Simulation summary

Crystal; Space group; Method; Remark; Result
CrNbCSi; R3m; PBEsol; -; "conventional cell volume (hexagonal axes) 146.4 Å³; number of formula units Z 3"
Ta3Co8Sn; R3m; PET-OMat-S (machine-learned potential); -; "volume of the conventional unit cell (hexagonal axes) 461.6 Å³; number of formula units Z 3"
HgCdTe2; P-4m2; Stillinger-Weber (force field); -; volume of the unit cell (4 atoms) 135.4 Å³
In3BaSb; I4mm, No. 107; PET-OMat-S (machine-learned potential); doubtful: it relaxed to a cell whose proportions differ from the given one's by over 8%; "unit cell volume 337.8 Å³; number of formula units Z 2"
InCd2CuSe4; I-42m, No. 121; HSE06; -; unit-cell volume (Z = 2) 430.4 Å³
YAlO3; R-3; PBEsol; -; "unit-cell volume (hexagonal axes) 336.3 Å³; number of atoms in the cell 30; volume per atom 11.21 Å³"
TiPt5Ge; P4/mmm; r2SCAN; -; "unit cell volume 109.9 Å³; number of atoms in the cell 7"
Ru3Mo; P-6m2, No. 187; r2SCAN; -; volume of the unit cell (4 atoms) 56.08 Å³
Hg3ZnSeTe3; R3m, No. 160; PET-OMat-S (machine-learned potential); -; "cell volume V (hexagonal axes) 804.5 Å³; number of formula units Z 3"
Nb2AsP; Imm2, No. 44; PBE; -; volume of the conventional unit cell (8 atoms) 134.8 Å³
Cu7P12S9Cl7; P63mc, No. 186; r2SCAN; -; "conventional cell volume 1492 Å³; number of atoms in the cell 70"
PtW; Pmma, No. 51; EAM (force field); -; unit cell volume (4 atoms) 67.02 Å³